DFT results

Ba2MgH6 (P-3m1); HSE06; volume of the conventional unit cell: 125.7 Å³; number of formula units Z: 1
Ti2Cd (I4/mmm); MACE-MPA-0 (machine-learned potential); volume of the conventional unit cell: 109.9 Å³; number of atoms in the cell: 6
NbCoRu (I4mm); r2SCAN; volume of the conventional unit cell (6 atoms): 86.70 Å³
ZnO (P4_2/mnm); CHGNet 0.3.0 (machine-learned potential); volume of the conventional unit cell: 103.3 Å³; number of atoms in the cell: 8
Mg4ZnO5 (C2/m); r2SCAN; volume of the conventional unit cell: 186.8 Å³; number of formula units Z: 2
InBr (Cmcm); PET-OMAD-S (machine-learned potential); volume of the conventional unit cell: 242.8 Å³; number of formula units Z: 4
Zn2SnGeO6 (R3); PBE; volume of the conventional unit cell (hexagonal axes): 324.1 Å³; number of atoms in the cell: 30
Co3Pt2Pd3 (P4mm); PET-OMat-S (machine-learned potential); volume of the conventional unit cell (8 atoms): 110.9 Å³; volume per atom: 13.86 Å³
Cd2Hg3STe4 (Cm); LDA; volume of the conventional unit cell: 638.4 Å³; number of atoms in the cell: 20; volume per atom: 31.92 Å³
FeTeS (P2/m); PBEsol; volume of the conventional unit cell (6 atoms): 103.6 Å³
CoNi2Al2 (Imm2); EAM (force field) (remark: doubtful: it relaxed to a cell whose proportions differ from the given one's by over 8%); volume of the conventional unit cell (Z = 2): 119.0 Å³; volume per atom: 11.90 Å³
Cu2HgSnS4 (I-42m); r2SCAN; volume of the conventional unit cell: 341.4 Å³; number of formula units Z: 2
UNiOs (Imma); r2SCAN; volume of the conventional unit cell (Z = 4): 189.7 Å³; volume per atom: 15.81 Å³
ZrMn6AlSn5 (P-6m2); r2SCAN; volume of the conventional unit cell (13 atoms): 239.5 Å³
Nb2N (P6_3/mmc); LDA; volume of the conventional unit cell (Z = 2): 77.72 Å³
β1-K2UF6; HISS; volume of the conventional unit cell (Z = 1): 139.5 Å³; volume per atom: 15.50 Å³
LiBa2AgAs2 (P-6m2); PBE0-1/3; volume of the conventional unit cell (6 atoms): 163.9 Å³
ordered MgS0.8Te0.2 (I-4); AM05; volume of the conventional unit cell (20 atoms): 491.6 Å³
CuCaAlAs2 (Pmmm); PBE+D4; volume of the conventional unit cell: 124.6 Å³; number of formula units Z: 1
Cs4Na2O (I4/mmm); PBE; volume of the conventional unit cell (14 atoms): 837.3 Å³; volume per atom: 59.81 Å³
Cs2PuBr6 (P-3m1); PET-OMat-S (machine-learned potential); volume of the conventional unit cell: 368.8 Å³; number of formula units Z: 1
Ru2Ni6SiGe3 (Pm); r2SCAN; volume of the conventional unit cell: 145.2 Å³; number of formula units Z: 1
LiMnCrO4 (Imma); r2SCAN; volume of the conventional unit cell: 272.4 Å³; number of formula units Z: 4; volume per atom: 9.730 Å³
MnFeCu3Ni3 (P-4m2); PET-OMat-S (machine-learned potential); volume of the conventional unit cell (8 atoms): 93.18 Å³; volume per atom: 11.65 Å³